Simulation summary

AlGeO3 in P-31m; GW (G₀W₀@r2SCAN); computed smallest direct gap 6.24 eV; quasiparticle weight at the valence band maximum 0.81; spectral weight of the quasiparticle peak at the CBM 0.84; bandgap calculated with spin–orbit coupling (SOC) 6.24 eV; computed min. direct gap (incl. SOC) 6.24 eV
Sr6Se5S in C2/m; r2SCAN+rVV10; formation energy per atom -2.40 eV atom⁻¹
Zn2GeF8 in C2/m; DFT-r2SCAN; B/G ratio 2.82; vl 5.03 km/s; S-wave velocity VS 2.47 km/s; Debye-averaged speed of sound 2.77 km/s; Debye temperature 367 K; minimum phonon thermal conductivity 1.1 W/m·K
amorphous Ga36Sn24In20Zn20 oxide; r2SCAN+rVV10 (remark: a learned potential made the glass; this method failed its lab check; its conductivities tend to be low); AF thermal conductivity at 100 K 0.447 W/m·K; AF thermal conductivity at 150 K 0.587 W/m·K; AF thermal conductivity at 200 K 0.683 W/m·K; AF thermal conductivity at 250 K 0.749 W/m·K; AF thermal conductivity at 400 K 0.853 W/m·K; AF thermal conductivity at 500 K 0.884 W/m·K
CrGaSe3 in Cmc21, at 300 K; r2SCAN+rVV10; median phonon MFP for thermal transport 90 nm; median group velocity of heat-carrying phonons 2.2 km/s; median τph (heat carriers) 36 ps
Ag3Zn4 in Immm; DFT-r2SCAN; plasma energy 8.81 eV; RMS Fermi velocity 14.2 ×10⁵ m/s; λ × ρ0 9.17 ×10⁻¹⁶ Ω m²; lowest plasma frequency ωp 8.19 eV; maximum plasma frequency 9.26 eV; resistivity–mean free path product along the best axis 8.47 ×10⁻¹⁶ Ω m²
C14H28CoN2O12 in P-1, (011) slab, outermost layer HO2, subsurface H, from the bulk band edges; DFT-HSE06; conduction band minimum below the vacuum level 3.48 eV
MoSnS2Se2 in P-6m2, on the lattice of TiMoS2Se2; HISS; computed energy band gap 0.82 eV
TiSnSe2 in P63/mmc; DFT-r2SCAN; formation energy per atom -0.89 eV atom⁻¹
AlCu2Hf in P63/mmc, (10-10) slab, 7.2 Å film; HSE03; computed energy band gap 0.00 eV
AgInS2O8 in C2/m, V_Ag center; r2SCAN with HSE06 band edges (remark: further charges may be stable); zero-phonon line for electron capture in charge state 0 2.99 eV; Franck–Condon shift for electron capture at charge 0 0.95 eV; mean phonon energy ħω for electron capture at q = 0 78 meV; classical barrier height Eb for radiationless electron capture at defect charge 0 1.10 eV; PL band maximum ħω_max for radiative capture of a CBM electron in charge state 0 2.05 eV; emission bandwidth at 300 K for electron capture by a center of charge 0 0.67 eV
Ag2SiTe2Se in Cmc21; r2SCAN+rVV10; C11 60.5 GPa; C12 43.0 GPa; C13 37.0 GPa; C22 70.0 GPa; C23 37.4 GPa; C33 77.0 GPa
CrCeN2 in Pnma, double counting: following, bands: pbesol, kelvin: 600; PBEsol+DMFT at 600 K with no 4f levels on trivalent Ce; spectral weight on magnetic ions normalised to the total at the poorer edge of the DMFT energy gap, assigned 0 if there is no gap or a broad band sets it 0.00 %
Pd4W in R-3m; DFT-HSE06; atomic volume 15.0 Å^3/atom
In4Co6PdAu in P3m1; DFT-r2SCAN; formation energy per atom 0.08 eV atom⁻¹
TlLiRbSb in R3m; AM05; minimum optical phonon frequency ω_min at the Γ point (imaginary modes negative) 54.14 1/cm
GaIn2Ti3 in Cmmm; DFT-r2SCAN; shear modulus μ 63.2 GPa; E-modulus 157 GPa; Poisson coefficient 0.24; density 6.85 g/cm³; bulk modulus −V(∂P/∂V) 99.7 GPa; elastic anisotropy (universal index) 0.76
MnCa2S3 in Pnma; DFT-r2SCAN; magnetization M 0.00 μB per atom
Pd3MoHf4 in P4/mmm; DFT-r2SCAN; σ_abs/V for a small spherical nanoparticle in water at λ = 400–700 nm 21 μm²/μm³; σ_abs/V for a small spherical nanoparticle in water at λ = 700–1350 nm 5.9 μm²/μm³
ordered Sc0.5Al0.5N in Pna21; DFT-HSE06; atomic volume 12.1 Å^3/atom
C12H9ClN4OS in P-1; r2SCAN+rVV10; nearest-neighbour bond length d(H–N) 1.03 Å; nearest-neighbour bond length d(C–H) 1.08 Å; nearest-neighbour bond length d(C–O) 1.21 Å; nearest-neighbour bond length d(C–N) 1.33 Å; C–C nearest-neighbor distance 1.38 Å; nearest-neighbour bond length d(C–S) 1.66 Å
Fe2Co in P-3m1; DFT-r2SCAN; density of states at the Fermi level 0.39 per eV per atom
MgV2O6 in P-1; DFT-r2SCAN; magnetization M 0.00 μB per atom
SrF2(110) (Fm-3m) grown on SrRuO3(100) (Pnma); r2SCAN+rVV10 (remark: this method missed its lab check); film k-value (static, out-of-plane) 6.44
YGeTeO6 in P312; MACE-MPA-0 (machine-learned potential); K0 130 GPa
Zr6RuO in P-1; DFT-r2SCAN; C45 -1.8 GPa; C46 -0.9 GPa; C56 -2.7 GPa
ordered Mg0.75Zn0.25O in Pmmm, (010) slab, outermost layer Mg2O2, subsurface MgZnO2, from the bulk band edges; DFT-HSE06; surface IP 5.59 eV
MnP3O9 in P-1; r2SCAN+U; principal component of the electric field gradient at the manganese site -3.91 ×10²¹ V/m²; Mn-site field-gradient asymmetry parameter 0.70; unsigned quadrupole coupling constant (QCC) of Mn 31.2 MHz; highest Mn NQR frequency 8.68 MHz
AgLaTe2 in P212121; DFT-HSE06; density 6.281 g/cm³; average distance from each atom to its closest neighbor 2.957 Å; unit cell dimension a 4.877 Å; b lattice parameter 7.237 Å; unit cell dimension c 15.04 Å; mean La–neighbor distance (9 nearest neighbors) 3.414 Å
Bi2O2.625S0.375 in P21/c, random alloy; DFT-HSE06 (remark: The cell didn't keep the structure that is given, since its atoms moved up to 1.0 Å from their sites, so its values are those of a distorted form); bandgap calculated with spin–orbit coupling (SOC) 2.20 eV
WPdSrO6 in P312; DFT-r2SCAN; C11 208 GPa; C12 106 GPa; C13 66.0 GPa; C33 106 GPa; C44 40.4 GPa; C15 -13.6 GPa
ZnSr2PoO6 in C2/m; DFT-r2SCAN; principal component of the electric field gradient at the strontium site -4.17 ×10²¹ V/m²; Sr-site field-gradient asymmetry parameter 0.51; unsigned quadrupole coupling constant (QCC) of Sr 30.7 MHz; highest Sr NQR frequency 5.02 MHz; principal component of the electric field gradient at the zinc site 0.49 ×10²¹ V/m²; Zn-site field-gradient asymmetry parameter 0.08